Computed values

compound, symmetry, case, method, remark, result
Ca2GeB2O7, P-42_1m, hole carriers, r2SCAN+SOC, "The holes are so heavy that they may hop rather than move in bands, which the calculation assumes", highest power factor normalised by the relaxation time at 300 K 17 ×10¹⁰ W/(m K² s); highest power factor normalised by the relaxation time at 600 K 18 ×10¹⁰ W/(m K² s); highest power factor normalised by the relaxation time at 900 K 19 ×10¹⁰ W/(m K² s)
Li3AlF6, C2/m, -, HSE06 hybrid DFT, -, calculated E_gap 10.59 eV